With r²SCAN, we obtain for PtCu₃Al₃ [R3m, #160] a unit cell volume (hexagonal axes) of 289.5 Å³ and a number of formula units Z of 3.
With r²SCAN, we obtain for CdZnSe2 [Cm] a unit cell volume of 409.6 Å³ and a number of formula units Z of 4.
Calculations on SrTiSb₂ [R-3m, #166] with r²SCAN yield a unit cell volume (hexagonal axes, 12 atoms) of 341.4 Å³.
Calculations on SiSe2 [Ibam] with PBE+D3(BJ) yield a unit cell volume (12 atoms) of 324.2 Å³.
Calculations on Cu5InAl4 [P4/mmm] with TM (remark: doubtful: the cell isn't fully relaxed) yield a unit cell volume of 135.9 Å³, a number of atoms in the cell of 10 and a volume per atom of 13.59 Å³.
Calculations on MoPt [Pmma, #51] with r²SCAN yield a unit cell volume (Z = 2) of 60.51 Å³ and a volume per atom of 15.13 Å³.
Calculations on Rb₂Au₂SeTe [Amm2, #38] with r2SCANh+SOC yield a unit cell volume (12 atoms) of 430.5 Å³.
Calculations on rhombohedral perovskite praseodymium orthoaluminate with r2SCAN+D4 yield a unit cell volume (hexagonal axes, Z = 6) of 320.4 Å³.
Calculations on cadmium(II) telluride (CdTe) [P6₄22, #181] with LDA yield a unit cell volume (Z = 3) of 179.4 Å³.
Calculations on Mn₂Pd₄Cu₃ [C2/m, #12] with r²SCAN yield a unit cell volume (18 atoms) of 247.5 Å³.
With r2SCAN+rVV10, we obtain for NP-LaPtSn a unit cell volume of 286.0 Å³ and a number of atoms in the cell of 12.
With PET-MAD-S 1.6 (machine-learned potential), we obtain for Ta3NbAs3P [C2] a unit cell volume (16 atoms) of 271.7 Å³ and a volume per atom of 16.98 Å³.
Calculations on MgTi₁₁O₂₀ [Cm, #8] with r2SCAN+U yield a unit cell volume of 752.0 Å³, a number of formula units Z of 2 and a volume per atom of 11.75 Å³.
With SevenNet-0 (machine-learned potential), we obtain for Sc3Au2Cu [P4/mmm] a unit cell volume (Z = 1) of 113.9 Å³.
With r²SCAN, we obtain for Pd₆Au₅Ag [P2/m, #10] a unit cell volume (12 atoms) of 193.5 Å³.
With r²SCAN, we obtain for Ag2HgSiO4 [Fmm2] a unit cell volume of 459.8 Å³ and a number of atoms in the cell of 32.
With AM05, we obtain for zinc-blende boron monophosphide [F-43m, #216] a unit cell volume (Z = 4) of 92.56 Å³.
With r²SCAN, we obtain for Fe2UO6 [P-31m] a unit cell volume (Z = 1) of 103.0 Å³.
With r²SCAN, we obtain for Sr₃(CN₂)NCl [P3m1, #156] a unit cell volume of 163.6 Å³ and a number of atoms in the cell of 8.
With PBE+D3(BJ), we obtain for AuSbPBr [P3m1, #156] a unit cell volume of 202.8 Å³ and a number of formula units Z of 2.
Calculations on Li2UPd2 [I4/mmm] with r²SCAN yield a unit cell volume of 173.4 Å³ and a number of atoms in the cell of 10.
Calculations on hauerite (MnS2) [Pa-3] with revTPSS yield a unit cell volume (Z = 4) of 214.6 Å³.
With r2SCAN0, we obtain for α-PdSn₂ a unit cell volume of 1025 Å³, a number of formula units Z of 16 and a volume per atom of 21.35 Å³.
Calculations on zircon-type LuVO4 [I41/amd] with r2SCAN+rVV10 yield a unit cell volume of 303.1 Å³ and a number of atoms in the cell of 24.
Calculations on TaW₂N₃ [R32, #155] with LDA yield a unit cell volume (hexagonal axes) of 180.2 Å³ and a number of atoms in the cell of 18.
Calculations on CrFeSi [P2₁/m, #11] with GGA-PBE yield a unit cell volume of 142.1 Å³ and a number of atoms in the cell of 12.
With r²SCAN, we obtain for CsIOF₄ [Pnma, #62] a unit cell volume of 575.1 Å³ and a number of formula units Z of 4.
Calculations on PdPt₃GeSi₃ [Pm, #6] with PET-OMat-S (machine-learned potential) yield a unit cell volume (Z = 1) of 125.2 Å³.
Calculations on Tl2SnS3 [C2/m] with r²SCAN yield a unit cell volume of 678.0 Å³ and a number of atoms in the cell of 24.
Calculations on AgCu₃Zn₄ [P4/mmm, #123] with r²SCAN yield a unit cell volume (8 atoms) of 106.0 Å³ and a volume per atom of 13.25 Å³.
Calculations on Cs3Bi [Fm-3m] with r2SCAN+rVV10 yield a unit cell volume (16 atoms) of 783.2 Å³.
With r2SCAN+rVV10, we obtain for hexagonal InGaO3 [P63/mmc] a unit cell volume (Z = 2) of 114.2 Å³.